DFT results

Ge$_2$SSe$_2$Te (space group P3m1) by SCAN+rVV10 → volume of the conventional unit cell 140.3 Å³, number of atoms in the cell 6
IrLaO$_3$ (space group Cmcm) by r2SCAN → volume of the conventional unit cell 250.6 Å³, number of atoms in the cell 20
beta-Pd$_3$Mg (space group Pm$\bar{3}$m) by PET-OMAD-S (machine-learned potential) → volume of the conventional unit cell (Z = 1) 59.58 Å³
Ni4TiSi3 (space group Cmm2) by PBEsol → volume of the conventional unit cell 186.0 Å³, number of formula units Z 2